Simulation summary

| crystal | space group | theory | result |
|---|---|---|---|
| UAsTe | I4/mmm, tetragonal | SevenNet-l3i5 (machine-learned potential) | unit cell volume (Z = 4) 299.3 Å³ |
| Cu3Ni2Fe3 | P4/mmm, tetragonal | r2SCAN | unit cell volume (8 atoms) 91.20 Å³ |
| Ir5La | P6/mmm, hexagonal | PET-OMat-S (machine-learned potential) | unit cell volume 108.5 Å³; number of formula units Z 1 |
| hafnium disilicide (HfSi2) | Fddd, orthorhombic | CHGNet 0.3.0 (machine-learned potential) | unit cell volume (Z = 8) 395.3 Å³ |
| GeHfO3 | Amm2 | PBEsol | unit cell volume (10 atoms) 138.0 Å³ |
| GaMn3Hf2 | P63/mmc, hexagonal | PBEsol | unit cell volume (12 atoms) 168.7 Å³ |
| In2PtSc | I4/mmm, tetragonal | PBEsol | unit cell volume (Z = 4) 317.6 Å³; volume per atom 19.85 Å³ |
| Pb2SnO4 | P1, triclinic | rev-vdW-DF2 | unit cell volume (14 atoms) 252.9 Å³ |